Simulation summary

Q: What does DFT (r2SCAN) give for Zr<sub>2</sub>NiPdCu<sub>2</sub>Ga<sub>2</sub> (P-4m2, tetragonal)?
A: The free-carrier plasma energy without interband screening is 3.48 eV, the minimum unscreened plasma energy over polarizations is 3.38 eV, the lowest plasmon excitation energy is 14.84 eV, the solar absorptivity of the opaque material is 49 %, the visible transmittance T<sub>vis</sub> at a film thickness of 10 nm is 30 % and the width of the hyperbolic frequency range is 0.00 eV.

Q: What does DFT (r2SCAN) give for AuS (C2/c)?
A: The free-carrier plasma energy without interband screening is 4.61 eV, the minimum unscreened plasma energy over polarizations is 1.84 eV, the lowest plasmon excitation energy is 14.12 eV, the solar absorptivity of the opaque material is 53 % and the width of the hyperbolic frequency range is 1.85 eV.

Task: estimate the DFT (r2SCAN) result for La2Zn3Si6 (Cmcm).
Answer: free-carrier plasma energy without interband screening 2.42 eV, minimum unscreened plasma energy over polarizations 1.59 eV, lowest plasmon excitation energy 14.72 eV, solar absorptivity of the opaque material 48 %, visible transmittance T<sub>vis</sub> at a film thickness of 10 nm 16 % and width of the hyperbolic frequency range 0.00 eV

Q: What does DFT (r2SCAN) give for Ca<sub>5</sub>Ag<sub>4</sub>Al (P4/mmm, tetragonal)?
A: The free-carrier plasma energy without interband screening is 5.53 eV, the minimum unscreened plasma energy over polarizations is 4.79 eV, the lowest plasmon excitation energy is 10.29 eV, the plasmonic figure of merit −ε′/ε″ at 633 nm is 0.98, the solar absorptivity of the opaque material is 30 % and the visible transmittance T<sub>vis</sub> at a film thickness of 10 nm is 49 %.

Q: What does DFT (r2SCAN) give for Mg2Rh3Ga (P-3m1)?
A: The free-carrier plasma energy without interband screening is 6.17 eV, the minimum unscreened plasma energy over polarizations is 5.78 eV, the lowest plasmon excitation energy is 17.39 eV, the plasmonic figure of merit −ε′/ε″ at 633 nm is 0.20, the solar absorptivity of the opaque material is 38 % and the visible transmittance T<sub>vis</sub> at a film thickness of 10 nm is 32 %.

Task: estimate the DFT (r2SCAN) result for Sr<sub>2</sub>Pt<sub>4</sub>Zn<sub>3</sub>Si (P-4m2, tetragonal).
Answer: free-carrier plasma energy without interband screening 4.44 eV, minimum unscreened plasma energy over polarizations 2.84 eV, lowest plasmon excitation energy 11.98 eV, plasmonic figure of merit −ε′/ε″ at 633 nm 0.46, solar absorptivity of the opaque material 36 % and visible transmittance T<sub>vis</sub> at a film thickness of 10 nm 30 %

Q: What does DFT (r2SCAN) give for LaPd<sub>3</sub>PtB (P6/mmm, hexagonal)?
A: The free-carrier plasma energy without interband screening is 3.74 eV, the minimum unscreened plasma energy over polarizations is 2.29 eV, the lowest plasmon excitation energy is 21.42 eV, the solar absorptivity of the opaque material is 42 %, the visible transmittance T<sub>vis</sub> at a film thickness of 10 nm is 22 % and the width of the hyperbolic frequency range is 0.00 eV.

Task: estimate the DFT (r2SCAN) result for W2SiP (P4mm).
Answer: free-carrier plasma energy without interband screening 5.11 eV, minimum unscreened plasma energy over polarizations 5.00 eV, lowest plasmon excitation energy 23.64 eV, solar absorptivity of the opaque material 48 %, visible transmittance T<sub>vis</sub> at a film thickness of 10 nm 21 % and width of the hyperbolic frequency range 0.00 eV

Q: What does DFT (r2SCAN) give for Zr2Ni3 (Fdd2)?
A: The free-carrier plasma energy without interband screening is 2.31 eV, the minimum unscreened plasma energy over polarizations is 1.93 eV, the lowest plasmon excitation energy is 15.29 eV, the solar absorptivity of the opaque material is 39 %, the visible transmittance T<sub>vis</sub> at a film thickness of 10 nm is 17 % and the width of the hyperbolic frequency range is 0.00 eV.

Q: What does DFT (r2SCAN) give for Mg3AuBi (P21/m)?
A: The free-carrier plasma energy without interband screening is 4.29 eV, the minimum unscreened plasma energy over polarizations is 3.58 eV, the lowest plasmon excitation energy is 11.17 eV, the solar absorptivity of the opaque material is 40 %, the visible transmittance T<sub>vis</sub> at a film thickness of 10 nm is 18 % and the width of the hyperbolic frequency range is 0.00 eV.

Q: What does DFT (r2SCAN) give for TiMnRh2 (P4/mmm)?
A: The free-carrier plasma energy without interband screening is 2.28 eV, the minimum unscreened plasma energy over polarizations is 1.89 eV, the lowest plasmon excitation energy is 9.93 eV, the solar absorptivity of the opaque material is 43 %, the visible transmittance T<sub>vis</sub> at a film thickness of 10 nm is 19 % and the width of the hyperbolic frequency range is 0.00 eV.

Task: estimate the DFT (r2SCAN) result for Hg<sub>3</sub>PF<sub>6</sub> (P-31m, trigonal).
Answer: free-carrier plasma energy without interband screening 5.82 eV, minimum unscreened plasma energy over polarizations 0.08 eV, lowest plasmon excitation energy 4.71 eV, width of the transparency window above the plasmon 3.48 eV, plasmonic figure of merit −ε′/ε″ at 633 nm 9.3 and solar absorptivity of the opaque material 35 %

Q: What does DFT (r2SCAN) give for Mo<sub>2</sub>Be<sub>3</sub>B<sub>2</sub> (C2/m, monoclinic)?
A: The free-carrier plasma energy without interband screening is 3.92 eV, the minimum unscreened plasma energy over polarizations is 3.35 eV, the lowest plasmon excitation energy is 22.60 eV, the solar absorptivity of the opaque material is 46 %, the visible transmittance T<sub>vis</sub> at a film thickness of 10 nm is 24 % and the width of the hyperbolic frequency range is 0.00 eV.

Task: estimate the DFT (r2SCAN) result for YMgIn (P6<sub>3</sub>/mmc, hexagonal).
Answer: free-carrier plasma energy without interband screening 3.06 eV, minimum unscreened plasma energy over polarizations 2.75 eV, lowest plasmon excitation energy 12.45 eV, solar absorptivity of the opaque material 43 %, visible transmittance T<sub>vis</sub> at a film thickness of 10 nm 17 % and width of the hyperbolic frequency range 0.00 eV

Q: What does DFT (r2SCAN) give for LaPdAg (P-62m, hexagonal)?
A: The free-carrier plasma energy without interband screening is 3.68 eV, the lowest plasmon excitation energy is 10.51 eV, the plasmonic figure of merit −ε′/ε″ at 633 nm is 0.30, the solar absorptivity of the opaque material is 43 %, the visible transmittance T<sub>vis</sub> at a film thickness of 10 nm is 39 % and the width of the hyperbolic frequency range is 0.00 eV.

Task: estimate the DFT (r2SCAN) result for UCu<sub>4</sub>Au (F-43m, cubic).
Answer: free-carrier plasma energy without interband screening 1.51 eV, lowest plasmon excitation energy 11.74 eV, solar absorptivity of the opaque material 46 %, visible transmittance T<sub>vis</sub> at a film thickness of 10 nm 20 % and mean imaginary dielectric constant ε₂ due to interband transitions at wavelengths of 800 to 2500 nm 37